Formula & Space group & System & observed & Method & Remark & Result \\
\hline
CsV3[BP2O8(OH)2]2·2H2O & #12 & - & - & r2SCAN+U & - & mean Bader effective charge QB of Cs 0.93 e; mean Bader effective charge QB of V 2.06 e; mean Bader effective charge QB of H 0.64 e; mean Bader effective charge QB of B 2.45 e; mean Bader effective charge QB of P 3.89 e; mean Bader effective charge QB of O -1.49 e \\
CaTiN2 & #59 & - & - & r²SCAN & - & rms atomic displacement of calcium per Cartesian direction at 298 K 0.091 Å; rms atomic displacement of titanium per Cartesian direction at 298 K 0.060 Å; rms atomic displacement of nitrogen per Cartesian direction at 298 K 0.088 Å \\
La2VTe5 & #123 & - & - & r2SCAN+rVV10 & - & ρ 6.62 g/cm3; energy above the lowest-energy combination of other phases 126 meV per atom; energy of cohesion 4.50 eV atom⁻¹; density of states at the Fermi energy 0.17 per eV per atom \\
SrRh2B2N & #139 & P = 5 GPa & - & PET-OMat-S (machine-learned potential) & - & lowest q = 0 optical phonon frequency ν_opt (minus sign if imaginary) 118.9 cm⁻¹ \\
RbTaO3 & R-3 & on the lattice of KTaO3 & - & HSE06+BSE & - & lowest direct exciton binding energy 1.342 eV; spectral position of the lowest-energy bright exciton 4.851 eV; index of refraction n at a wavelength of 589 nm accounting for electron-hole attraction 1.996 \\
ScCoIrIn & #216 & - & - & r²SCAN & - & modulus of the Co atomic spin moment with SO coupling 1.44 μ_B \\
BeGa2Te2 & #156 & - & - & r2SCAN+rVV10 & - & magnetic moment 0.00 μB per atom \\
WMo2CrC4 & #25 & Pmm2 ordered phase, 44% dissimilar pairs & - & SevenNet-l3i5 (machine-learned potential) & - & atomic volume 10.1 Å³ per atom \\
BiSbAs & C2/m & - & - & r2SCAN+rVV10 & - & Sb 5p PDOS per atom integrated over occupied states 3.1; Sb 5p-band center vs. EF (occupied states) -3.72 eV; As 4s PDOS per atom integrated over occupied states 1.8; As 4s-band center vs. EF (occupied states) -10.98 eV; As 4p PDOS per atom integrated over occupied states 3.5; As 4p-band center vs. EF (occupied states) -3.20 eV \\
Dy5Ru2Bi & I4/mcm & - & - & r²SCAN & - & mean imaginary relative permittivity ε″ due to interband transitions in the 800–2500 nm range 35.1; volume-normalized absorption cross-section of a small spherical particle in water, averaged over λ = 700–1350 nm 5.3 μm² per μm³; volume-normalized absorption cross-section of a small spherical particle in water, averaged over λ = 400–700 nm 14.6 μm² per μm³ \\
triclinic silver dimolybdate & - & Ag–Mo exchange defect, charge: 0 & - & r²SCAN & ends as another defect, in which an exchanged atom lies far from the site that it was given & close anti-site pair energy 3.95 eV \\
chalcopyrite cadmium germanium arsenide & #122 & -1.2% (100) biaxial strain & unstrained CdGeAs2 (chalcopyrite, I-42d): band gap = 0.53 eV (298 K) & B3LYP & doubtful: the gap is so narrow that the bands may be crossed or inverted & calculated bandgap 0.13 eV \\
LiCrV(P2O7)2 & P1 & - & - & r2SCAN+U & - & mean Bader effective charge QB of Li 0.92 e; mean Bader effective charge QB of Cr 2.02 e; mean Bader effective charge QB of V 2.34 e; mean Bader effective charge QB of P 3.89 e; mean Bader effective charge QB of O -1.49 e \\
Hg2Ge2As3P & C2 & at 600 K & - & r2SCAN+rVV10 & metallic, and in good metals electrons carry most of the heat; the lattice part leaves out scattering by electrons, so may be too high & κL 0.56 W/(m·K); isotopically pure κph 0.56 W/(m·K); κph with boundary scattering for 100 nm grains 0.47 W/(m·K); lattice contribution to the thermal diffusivity 0.33 mm²/s; CV/V 1.68 MJ/(m³ K); heat-capacity-weighted mean anharmonic linewidth relative to frequency (%) 5.9 \\
Ca2Ag4InSn3 & #115 & - & - & r²SCAN & - & principal EFG component Vzz at the Ca site 1.26 ×10²¹ V/m²; electric field gradient asymmetry η at the calcium nucleus 0.27; magnitude of the Ca quadrupole coupling constant 1.25 MHz; Ca NQR frequency ν_NQR (highest line) 0.265 MHz; principal EFG component Vzz at the In site -5.50 ×10²¹ V/m²; electric field gradient asymmetry η at the indium nucleus 0.00 \\
CdBr2Cl3 & #1 & start: HSE06 & - & GW (G0W0 from HSE06) & - & calculated bandgap 3.88 eV \\
ordered Mg0.5Zn0.5S & #26 & S vacancy (V_S), Wyckoff position 2a (0, 0.17, 0.39) & - & DD-RSH-CAM & - & (2+/0) transition level above the valence band 2.75 eV; (2+/0) transition level below the conduction band 2.05 eV; acceptor ionization energy (0/1-) 4.19 eV; (0/1-) acceptor level below the conduction band 0.61 eV; (1-/2-) double acceptor level above the valence band 4.59 eV; (1-/2-) double acceptor level below the conduction band 0.21 eV \\
Rb6HgSe4 & #186 & (10-10) surface plane, outermost layer Rb, subsurface 2 Rb, from the bulk band edges & - & r2SCAN+rVV10 & - & surface IP 2.98 eV \\
BaGa2Te4 & #66 & for T = 600 K & - & r2SCAN+rVV10 & - & 100 × F_cubic/F_harmonic at classical thermal displacements 29; four-phonon share of heat-carrying phonon scattering in per cent 14; off-diagonal contribution to lattice thermal conductivity in percent 11 \\
ordered Ta0.25Nb0.75Ru & #123 & (100) surface plane, outermost layer TaNb3, subsurface 4 Ru and, on the other side, outermost layer 4 Ru, subsurface TaNb3 & - & r²SCAN & - & mean surface excess energy per unit area 2.60 J/m²; mean surface stress (fxx + fyy)/2 (tension positive) 2.1 N/m \\
Zn(N3)2 & P21/c & N vacancy, site 4e at 0.41 0.57 0.82 & - & r2SCAN+rVV10 with HSE06 band edges & - & (1+/0) donor level above the valence band 3.29 eV; donor ionization energy (1+/0) 1.62 eV; acceptor ionization energy (0/1-) 3.77 eV; (0/1-) acceptor level below the conduction band 1.13 eV \\
MgAg2ZnGa2 & #11 & - & - & r²SCAN & - & electronic DOS at the Fermi energy 0.24 per eV per atom \\
BaBe2(PO4)2 & #164 & - & - & r2SCAN0 & - & formation energy -3.00 eV atom⁻¹ \\
MoSe2/In2Se3-tet bilayer & - & - & - & HSE06 with r2SCAN's spin-orbit shift & - & calculated band gap Eg of the bottom layer 1.50 eV; calculated band gap Eg of the top layer 1.79 eV \\
Pt5Ga3 on diamond(110) & - & - & - & r²SCAN & - & specific interfacial energy 3.75 J/m² \\
Rb2Ga2SiGe & #187 & +2% (0001) biaxial strain & - & DFT-LDA & without LO-TO splitting & ω_max(Γ) 327 cm⁻¹ \\
TaVO4 & I41md & - & - & Boltzmann equation in r2SCAN & without scattering by spins & κL anisotropy (max/min) at 300 K from the r²SCAN phonon BTE 1.05; r2SCAN BTE phonon thermal conductivity κph in the direction of poorest heat conduction at 300 K 10.62 W/(m·K); orientationally averaged κ_lat at 300 K from r2SCAN 10.95 W/(m·K) \\
non-crystalline 37In2O3·63ZnO & - & - & - & r2SCAN+rVV10 & a learned potential made the glass & mass density 6.41 g/cm3 \\
Hf3Ge2/O-terminated diamond(110) contact & - & - & - & r2SCAN with HSE06 band edges & this method failed its lab check & electron injection barrier 3.07 eV; hole injection barrier 2.23 eV \\
(O2)Zn2F5 & #65 & - & - & r²SCAN & - & magnetic moment 0.11 μB per atom \\
AlCrCl6 & C2 & - & - & Boltzmann equation in r2SCAN+U+rVV10 & - & relative contribution of phonon coherences to the lattice thermal conductivity at 300 K (BTE, r2SCAN+U) 1.96 %; mean phonon linewidth normalized by frequency (Γ/ω) at T = 300 K in r2SCAN+U with dispersion corrections 1.1 % \\
KLi2NpI6 & #146 & - & - & HSE & - & calculated Eg (direct) 3.60 eV \\